At the r²SCAN+rVV10 level, a random mixed crystal of Mo0.381Sn0.619S2 (P-3m1) shows a ΔH_f of -0.5 eV per atom.
According to r²SCAN, TiRuP (P-62m) has a B_0 of 236 GPa.
At the r²SCAN+U level, KCr2ThO8 (C2) (remark: One compound that might be among its lowest competing phases, K2Cr7Th3O38 (space group Ama2, with 100 atoms in its primitive cell), went uncalculated, so the energy above the hull may be too low) shows a distance to the convex hull of 107 meV per atom.
At the r²SCAN+rVV10 level, C32H24N2O2 (P-1) shows a distance to the convex hull of 186 meV per atom, a cohesion energy of 5.35 eV per atom and a mass per unit volume of 1.42 g/cm3.